Calculated properties

CuS2 (Pa-3) by r2SCAN+rVV10 => mean Bader charge (Cu) 0.68 e, mean Bader charge (S) -0.34 e
orthorhombic AgLiSe (Pmn2_1, #31) by r2SCAN => mean Bader charge (Li) 0.88 e, mean Bader charge (Ag) 0.28 e, mean Bader charge (Se) -1.16 e
Sc3PtIn3Ge2 (P-62m) by r2SCAN => mean Bader charge (Sc) 1.50 e, mean Bader charge (Pt) -1.77 e, mean Bader charge (In) 0.10 e, mean Bader charge (Ge) -1.52 e
orthorhombic AsInS3 (Pnma, #62) by r2SCAN+rVV10 => mean Bader charge (In) 1.42 e, mean Bader charge (As) 0.90 e, mean Bader charge (S) -0.78 e
Rh6IrZn (C2/m) by r2SCAN => mean Bader charge (Rh) -0.06 e, mean Bader charge (Ir) -0.15 e, mean Bader charge (Zn) 0.49 e
tetragonal BiOSe2Te (P4/nmm, #129) by r2SCAN => mean Bader charge (Bi) 1.77 e, mean Bader charge (O) -1.23 e, mean Bader charge (Te) 0.60 e, mean Bader charge (Se) -0.57 e
tetragonal CoSc2 (I4/mmm, #139) by r2SCAN => mean Bader charge (Sc) 1.18 e, mean Bader charge (Co) -2.36 e
orthorhombic CaCd3O4 (Cmmm, #65) by r2SCAN => mean Bader charge (Ca) 1.55 e, mean Bader charge (Cd) 1.23 e, mean Bader charge (O) -1.31 e
cubic Fe2Ho2O7 (Fd-3m, #227) by r2SCAN+U => mean Bader charge (Ho) 2.22 e, mean Bader charge (Fe) 2.00 e, mean Bader charge (O) -1.21 e
SrNbSi2O7 (C2) by r2SCAN => mean Bader charge (Sr) 1.66 e, mean Bader charge (Nb) 2.58 e, mean Bader charge (Si) 3.32 e, mean Bader charge (O) -1.55 e
orthorhombic Ba4Ir3O10 (Cmce, #64) by r2SCAN => mean Bader charge (Ba) 1.61 e, mean Bader charge (Ir) 1.64 e, mean Bader charge (O) -1.13 e
hexagonal Au3Mg5 (P6_3/mcm, #193) by r2SCAN => mean Bader charge (Mg) 1.55 e, mean Bader charge (Au) -2.58 e
CaGeO2(OH)2 (Cc) by r2SCAN => mean Bader charge (Ca) 1.66 e, mean Bader charge (Ge) 2.43 e, mean Bader charge (O) -1.34 e, mean Bader charge (H) 0.63 e
monoclinic C16H13FN2O6 (P2_1, #4) by r2SCAN+rVV10 => mean Bader charge (C) 0.53 e, mean Bader charge (H) 0.13 e, mean Bader charge (O) -1.15 e, mean Bader charge (N) -1.31 e, mean Bader charge (F) -0.68 e
triclinic I4O12Pt (P-1, #2) by r2SCAN+rVV10 => mean Bader charge (Pt) 1.73 e, mean Bader charge (I) 2.70 e, mean Bader charge (O) -1.04 e
tetragonal Ge3La2Ni4P (P-4m2, #115) by r2SCAN => mean Bader charge (La) 1.55 e, mean Bader charge (Ni) -0.32 e, mean Bader charge (Ge) -0.37 e, mean Bader charge (P) -0.70 e
monoclinic Cu2La2Pd (C2/m, #12) by r2SCAN => mean Bader charge (La) 1.37 e, mean Bader charge (Pd) -1.16 e, mean Bader charge (Cu) -0.79 e
tetragonal Au2Pd5Y (I4/mmm, #139) by r2SCAN => mean Bader charge (Y) 1.74 e, mean Bader charge (Pd) -0.31 e, mean Bader charge (Au) -0.10 e
tetragonal CoGa4Rh5 (P4/mmm, #123) by r2SCAN => mean Bader charge (Co) 0.48 e, mean Bader charge (Rh) -0.64 e, mean Bader charge (Ga) 0.68 e
Sr2PbPuO6 (P21/c) by r2SCAN+U => mean Bader charge (Sr) 1.63 e, mean Bader charge (Pb) 1.42 e, mean Bader charge (Pu) 2.61 e, mean Bader charge (O) -1.21 e
SrY4Al5 (P4/mmm) by r2SCAN => mean Bader charge (Sr) 1.20 e, mean Bader charge (Y) 1.36 e, mean Bader charge (Al) -1.32 e
tetragonal N4Sc4Ti (I4/m, #87) by r2SCAN => mean Bader charge (Sc) 1.71 e, mean Bader charge (Ti) 0.91 e, mean Bader charge (N) -1.93 e
monoclinic C7H4OCl2 (P2_1, #4) by r2SCAN+rVV10 => mean Bader charge (C) 0.17 e, mean Bader charge (H) 0.10 e, mean Bader charge (O) -1.18 e, mean Bader charge (Cl) -0.21 e
tetragonal Ga4PdY2Zn3 (P-4m2, #115) by r2SCAN => mean Bader charge (Y) 1.69 e, mean Bader charge (Pd) -0.94 e, mean Bader charge (Zn) -0.36 e, mean Bader charge (Ga) -0.34 e
Ta2W (P-3m1) by r2SCAN => mean Bader charge (Ta) 0.38 e, mean Bader charge (W) -0.76 e
monoclinic HI3Rb (C2/m, #12) by r2SCAN+rVV10 => mean Bader charge (Rb) 0.84 e, mean Bader charge (H) 0.04 e, mean Bader charge (I) -0.29 e
orthorhombic CaCuSn4 (Cmcm, #63) by r2SCAN => mean Bader charge (Ca) 1.38 e, mean Bader charge (Cu) -0.34 e, mean Bader charge (Sn) -0.26 e
rhombohedral ordered Mg0.5Zn0.5TiPd2 (R-3m, #166) by r2SCAN => mean Bader charge (Mg) 1.58 e, mean Bader charge (Ti) 1.52 e, mean Bader charge (Pd) -1.22 e, mean Bader charge (Zn) 0.26 e
IrZnIn (Pmmm) by r2SCAN => mean Bader charge (Ir) -1.06 e, mean Bader charge (Zn) 0.42 e, mean Bader charge (In) 0.64 e
hexagonal AlMg3Y3Zn2 (P-62m, #189) by r2SCAN => mean Bader charge (Y) 1.47 e, mean Bader charge (Mg) 1.27 e, mean Bader charge (Zn) -2.49 e, mean Bader charge (Al) -3.25 e
La6AsSe5 (C2/m) by r2SCAN+rVV10 => mean Bader charge (La) 1.56 e, mean Bader charge (As) -1.86 e, mean Bader charge (Se) -1.51 e
cubic Na2RbSi17 (Fd-3m, #227) by r2SCAN => mean Bader charge (Rb) 0.80 e, mean Bader charge (Na) 0.82 e, mean Bader charge (Si) -0.14 e